Computed values

r2SCAN gives Sc2Zr2MoTc7 in R3m, rhombohedral a calculated band gap of 0.00 eV.
PBE gives gamma-ZrH in P42/mmc a calculated band gap of 0.00 eV.